r2SCAN gives epsilon-dititanium nitride a cell volume V (6 atoms) of 73.98 Å³.

PBE predicts that hexagonal tungsten silicide (P6$_4$22) has a conventional cell volume (Z = 3) of 122.5 Å³ and a volume per atom of 13.62 Å³.

PET-OMAD-S (machine-learned potential) predicts that titanium(III) nitride (TiN) has a unit cell volume of 74.24 Å³, a number of atoms in the cell of 8 and a volume per atom of 9.280 Å³.

r2SCAN predicts that Li$_5$Mn$_3$Sb$_4$ (I-42m) has a cell volume (24 atoms) of 543.6 Å³.